DFT-PBEsol gives Pt$_2$ZnHgSi$_4$ in P-3m1 a volume of the conventional unit cell (8 atoms) of 140.8 Å³.